Simulation summary

| Crystal | Space group | Case | Method | Remark | Result |
|---|---|---|---|---|---|
| Ca2SiS4 | Fddd, #70 | - | HSE06 hybrid DFT | - | volume 24.3 Å³/atom |
| NiPtFe3V | Pmm2, #25 | at 2.5 GPa | r2SCAN meta-GGA | doubtful | density of states within about 0.2 eV of the Fermi level 0.702 states/eV per atom; spin polarisation near the Fermi level -47.28 %; largest spin moment on one atom 2.947 μB |
| NiTaP | Pnma, #62 | - | r²SCAN + SOC | The undoped crystal's own electrons and holes change the coefficient by 10 μV/K or more up to 10²¹ per cm³ at 300 K, up to 10²¹ at 600 K and up to 10²¹ at 900 K, and the second set's often at heavier doping and lower temperature too. Those values hang on the overlap, and on giving electrons and holes the same relaxation time. r2SCAN can close a real gap. HSE06 gives these bands no gap | undoped Seebeck coefficient (300 K) 23 μV/K; undoped Seebeck coefficient (600 K) 13 μV/K; undoped Seebeck coefficient (900 K) 5 μV/K |
| InPt2Pd3 | P21/m, #11 | - | r2SCAN meta-GGA | - | colour CIELAB (L*) 84; colour CIELAB (a*) 0.00; colour CIELAB (b*) 5; colour CIELAB (C*) 5 |